DFT results

Cr3TeI7 (space group P3m1) was studied in r2SCAN+U+rVV10 shifted to the HSE06 gap, where its computed offset of the absorption onset above the band gap equals 0.42 eV, its threshold energy for direct absorption of 10 per micrometer equals 1.84 eV, its α at 589 nm (direct transitions only) equals 16 per μm and its ideal solar cell efficiency for a 0.5 μm thick absorber with direct absorption only equals 20.9 %.

K₂NpGeSe₄ (space group P2/m, No. 10) was studied in r2SCAN+rVV10 shifted to the HSE06 gap, where its computed offset of the absorption onset above the band gap equals 0.02 eV, its threshold energy for direct absorption of 10 per micrometer equals 3.07 eV, its α at 589 nm (direct transitions only) equals 3.8 per μm and its ideal solar cell efficiency for a 0.5 μm thick absorber with direct absorption only equals 31.2 %.

Within r2SCAN shifted to the HSE06 gap, SrBePF (space group P4/nmm, No. 129) is found to have a computed offset of the absorption onset above the band gap of 0.76 eV, a threshold energy for direct absorption of 10 per micrometer of 3.12 eV, an α at 589 nm (direct transitions only) of 0.026 per μm and an ideal solar cell efficiency for a 0.5 μm thick absorber with direct absorption only of 7.3 %.

Within r2SCAN+rVV10 shifted to the HSE06 gap, Rb₂Li₂PaTe₄ (space group C2/m, No. 12) is found to have a computed offset of the absorption onset above the band gap of 1.04 eV, a threshold energy for direct absorption of 10 per micrometer of 3.57 eV, an α at 589 nm (direct transitions only) of 0.00 per μm and an ideal solar cell efficiency for a 0.5 μm thick absorber with direct absorption only of 5.5 %.

BaRh₂Ge₄S₆ (space group Pbca, No. 61) was studied in r2SCAN shifted to the HSE06 gap, where its computed offset of the absorption onset above the band gap equals 0.00 eV, its threshold energy for direct absorption of 10 per micrometer equals 2.40 eV, its α at 589 nm (direct transitions only) equals 3.4 per μm and its ideal solar cell efficiency for a 0.5 μm thick absorber with direct absorption only equals 21.3 %.

Within r2SCAN+rVV10 shifted to the HSE06 gap, Rb2US4 (space group I4/mmm) is found to have a computed offset of the absorption onset above the band gap of 0.12 eV, a threshold energy for direct absorption of 10 per micrometer of 1.59 eV and an ideal solar cell efficiency for a 0.5 μm thick absorber with direct absorption only of 29.1 %.

Within r2SCAN+rVV10 shifted to the HSE06 gap, NdYBr3 (space group C2/m) (remark: 4f levels left out) is found to have a computed offset of the absorption onset above the band gap of 0.18 eV, a threshold energy for direct absorption of 10 per micrometer of 1.35 eV, an α at 589 nm (direct transitions only) of 17 per μm and an ideal solar cell efficiency for a 0.5 μm thick absorber with direct absorption only of 27.2 %.